With r²SCAN and r²SCAN+rVV10, we obtain for K2NiF4-type Cs2CdCl4 (I4/mmm) a highest infrared-active longitudinal optical mode frequency of 269 cm-1. Calculations on H₂O₁₄PdS₄ (P2₁/c) with r²SCAN+rVV10 and HSE06 yield a highest infrared-active longitudinal optical mode frequency of 3072 cm-1. With r²SCAN and HSE06, we obtain for As₂CuO₇Sr (P2₁/c) a highest infrared-active longitudinal optical mode frequency of 932 cm-1. Calculations on Cr₂O₁₃P₄ (P2₁/c) with r²SCAN+U and HSE06 yield a highest infrared-active longitudinal optical mode frequency of 1350 cm-1. Calculations on Ag3PSe4 (P-43n) with r2SCAN (remark: has imaginary modes) yield a highest infrared-active longitudinal optical mode frequency of 397 cm-1. With PBEsol+U, we obtain for La2NiO4 (P42/ncm) a highest infrared-active longitudinal optical mode frequency of 663 cm-1.